Calculated properties

hexagonal CdAlB₄ [No. 191]
functional: RPA@r²SCAN
enthalpy of formation: 0.15 eV atom⁻¹

monoclinic MgHg₂TeSSe [No. 4]
functional: DFT-r2SCAN
enthalpy of formation: -0.60 eV atom⁻¹

tetragonal Ca₂Pt₃AgAl₄ [No. 115]
functional: DFT-r2SCAN
enthalpy of formation: -0.91 eV atom⁻¹

BeCu2GeSe4 [I-4]
functional: DFT-PBEsol
enthalpy of formation: -0.37 eV atom⁻¹

BaSnO2 [Pmmn]
functional: r²SCAN+rVV10
enthalpy of formation: -2.13 eV atom⁻¹

M'-type LuTaO₄
functional: DFT-r2SCAN
enthalpy of formation: -3.52 eV atom⁻¹

tetragonal La₂MnZnAs₂O₂ [No. 115]
functional: DFT-r2SCAN
enthalpy of formation: -2.14 eV atom⁻¹

Hf2ZrNi4Ge2Si2 [Imm2]
functional: GAM
enthalpy of formation: -0.87 eV atom⁻¹

triclinic Mo₂Se₅ [No. 1]
functional: r²SCAN+rVV10
enthalpy of formation: -0.63 eV atom⁻¹

rhombohedral Ga₂Al₃P₂N₃ [No. 160]
functional: PET-MAD-S 1.6 (machine-learned potential)
enthalpy of formation: -0.67 eV atom⁻¹

cubic BaSrWAlO₆ [No. 216]
functional: RPA@r²SCAN
enthalpy of formation: -2.94 eV atom⁻¹

Ba2Pt5Au [P2/m]
functional: DFT-r2SCAN
enthalpy of formation: -0.67 eV atom⁻¹

La4Pt3Cu [Pm]
functional: DFT-r2SCAN
enthalpy of formation: -1.00 eV atom⁻¹

tetragonal Hf₃Nb₂C₃N₂ [No. 139]
functional: DFT (LDA)
remark: doubtful: it includes the strain energy of another functional's geometry
enthalpy of formation: -1.45 eV atom⁻¹

monoclinic ordered Rb₀.₂₅K₀.₇₅I [No. 13]
functional: r²SCAN+rVV10
enthalpy of formation: -1.70 eV atom⁻¹

ZrSe₁.₅S₁.₅ [No. 11], random-alloy phase
functional: r²SCAN+rVV10
enthalpy of formation: -1.33 eV atom⁻¹

pyrochlore Lu₂Ti₂O₇
functional: DFT-HSE06
enthalpy of formation: -3.45 eV atom⁻¹

Y2ScCS2 [P63/mmc]
functional: DFT-r2SCAN
enthalpy of formation: -1.70 eV atom⁻¹

BaCa3Ni [Pm-3m]
functional: DFT-r2SCAN
enthalpy of formation: -0.01 eV atom⁻¹

tetragonal AgAuIn₄ [No. 127], (2,2) superlattice
functional: PET-MAD-S 1.6 (machine-learned potential)
enthalpy of formation: -0.10 eV atom⁻¹

orthorhombic Ca₄Ni₃Ga [No. 25]
functional: DFT-r2SCAN
enthalpy of formation: -0.19 eV atom⁻¹

Th3Mn [Cmcm]
functional: DFT-r2SCAN
enthalpy of formation: 0.09 eV atom⁻¹

tetragonal TiPd₅Si [No. 123]
functional: DFT-r2SCAN
enthalpy of formation: -0.69 eV atom⁻¹

Ga₀.₆₃₆Al₀.₃₆₄As [No. 216], random-alloy phase
functional: DFT-r2SCAN
enthalpy of formation: -0.51 eV atom⁻¹

Cs2TcF6 [P-3m1]
functional: DFT-r2SCAN
enthalpy of formation: -2.89 eV atom⁻¹

monoclinic Ti₃V₂N₄ [No. 12]
functional: DFT (LDA)
remark: doubtful: it includes the strain energy of another functional's geometry
enthalpy of formation: -1.90 eV atom⁻¹

tetragonal Cs₃RbPb₂Si₂ [No. 112]
functional: DFT-HSE06
enthalpy of formation: -0.16 eV atom⁻¹

monoclinic MnFeO₃ [No. 4]
functional: r²SCAN+U
enthalpy of formation: -1.80 eV atom⁻¹

tetragonal BeCdGe₂As₄ [No. 82]
functional: r²SCAN+rVV10
enthalpy of formation: -0.15 eV atom⁻¹

monoclinic LiSr₂Mg₂AlN₄ [No. 11]
functional: DFT-r2SCAN
enthalpy of formation: -0.99 eV atom⁻¹

tetragonal Cu₄Au₅Zn [No. 123]
functional: DFT-r2SCAN
enthalpy of formation: -0.09 eV atom⁻¹

hexagonal La₂AgCuSi₂ [No. 187]
functional: PET-OMat-S (machine-learned potential)
enthalpy of formation: -0.58 eV atom⁻¹